{"formula": "La3AgSiS7", "sg": "P6_3", "case": "p-type conduction", "xc": "HSE06+SOC", "maximum PF/τ at 300 K [×10¹⁰ W/(m K² s)]": 7.0, "maximum PF/τ at 600 K [×10¹⁰ W/(m K² s)]": 11, "maximum PF/τ at 900 K [×10¹⁰ W/(m K² s)]": 13}
{"formula": "wurtzite MgTe", "sg": "P63mc", "case": "-1% uniaxial strain along [11-20]", "xc": "BLYP", "lowest optical-branch frequency at the BZ center (negative for an imaginary mode) [cm-1]": 48.15}
{"formula": "Sr2Pd4Zn3Al", "sg": "P-4m2", "xc": "r²SCAN", "absorption cross section per unit volume of a small sphere in water from 400 to 700 nm [μm²/μm³]": 30, "absorption cross section per unit volume of a small sphere in water from 700 to 1350 nm [μm²/μm³]": 4.5}
{"formula": "BaNi5Ga3", "sg": "Cmcm", "xc": "r²SCAN", "V/N [Å³ per atom]": 16}
{"formula": "corderoite (Hg3S2Cl2)", "sg": "I213", "xc": "PBEsol", "lowest optical-branch frequency at the BZ center (negative for an imaginary mode) [cm-1]": 23.37, "orientation-averaged phonon thermal conductivity at 300 K [W/m-K]": 0.451, "directionally averaged lattice thermal conductivity at 300 K without isotope scattering [W/m-K]": 0.451}
{"formula": "TaMoAuPt", "sg": "Pmmm", "xc": "PET-OMat-S (machine-learned potential)", "lowest optical-branch frequency at the BZ center (negative for an imaginary mode) [cm-1]": 75.32}
{"formula": "PaPd6In", "sg": "P4/mmm", "xc": "r²SCAN", "shortest Pa–Pd distance [Å]": 2.85, "distance between nearest palladium atoms [Å]": 2.85, "shortest Pd–In distance [Å]": 2.88}
{"formula": "CdTe(110)/CeO2(110) stack", "xc": "r2SCAN+rVV10", "work of separation W_sep [J/m2]": 0.50, "shortest nearest-neighbour distance across the interface [Å]": 2.23, "interface dipole Δ [eV]": 1.94}
{"formula": "ScPt4Al3", "sg": "R-3m", "xc": "r²SCAN", "Vzz(Sc) [×10²¹ V/m²]": -0.91, "η of the EFG at Sc": 0.00, "absolute value of the nuclear quadrupole coupling constant of scandium [MHz]": 4.85, "maximum scandium nuclear quadrupole resonance (NQR) frequency [MHz]": 1.04}
{"formula": "Ba3Si4H2", "sg": "C2/c", "xc": "r²SCAN", "calculated band gap Eg [eV]": 1.0}
{"formula": "C10H6N2O2", "sg": "P-1", "xc": "r2SCAN+rVV10 shifted to the HSE06 gap", "calculated offset of the absorption onset above the band gap [eV]": 0.05, "photon energy hν at the 10 per micron onset of direct absorption [eV]": 2.73, "α_dir(589 nm) [per μm]": 0.00, "ideal solar cell efficiency η (thickness L = 0.5 μm, direct absorption) [%]": 8.6}
{"formula": "Ti2GaC", "sg": "R3m", "xc": "r²SCAN", "average Bader charge of Ti [e]": 1.48, "average Bader charge of Ga [e]": -0.89, "average Bader charge of C [e]": -2.07}